| Formula | Symmetry | Functional | Remark | Result |
|---|---|---|---|---|
| Y2Co2Te | #187 | hybrid DFT (HSE06) | doubtful | unit cell volume (5 atoms) 113.6 Å³ |
| Ba4ZnAl | #123 | DFT-PBEsol | - | conventional cell volume (Z = 1) 247.1 Å³ |
| Na2Zn2O3 | #96 | DFT (r2SCAN) | - | unit cell volume (Z = 4) 354.8 Å³ |
| W3TaGeSi7 | #8 | DFT (r2SCAN) | - | conventional cell volume (Z = 2) 333.2 Å³ |
| Ni3Sn2 | R-3m | DFT (r2SCAN) | - | cell volume V (hexagonal axes, Z = 6) 461.1 Å³; volume per atom 15.37 Å³ |
| Sc3Ir5B2 | #127 | DFT (r2SCAN) | - | unit cell volume (20 atoms) 279.4 Å³ |
| CuFe3Cr8S16 | #160 | DFT (r2SCAN) | - | cell volume V (hexagonal axes, 84 atoms) 1469 Å³ |
| HfZrGe | #189 | DFT (r2SCAN) | - | unit cell volume (Z = 3) 178.8 Å³ |
| Hf4NiGe | #97 | optB88-vdW | - | cell volume (12 atoms) 223.3 Å³ |
| YSc2Ga2N5 | #166 | DFT (r2SCAN) | - | unit cell volume (hexagonal axes, 30 atoms) 335.8 Å³ |
| Cu2Al | #225 | r2SCAN-L | - | volume of the conventional unit cell (Z = 4) 180.6 Å³ |
| La2AsBi | #227 | DFT (r2SCAN) | - | conventional cell volume (64 atoms) 2119 Å³ |
| Ta2NbSbO10 | Pm | DFT-PBE | - | volume of the conventional unit cell (14 atoms) 198.2 Å³ |
| In4Ga2P3Sb3 | #25 | HISS | - | unit cell volume (12 atoms) 330.6 Å³ |
| CsCl-type scandium antimonide | - | DFT-PBEsol | - | unit cell volume 45.68 Å³; number of atoms in the cell 2 |
| Si3C | #44 | vdW-DF3-opt2 | - | unit cell volume 240.6 Å³; number of atoms in the cell 16; volume per atom 15.04 Å³ |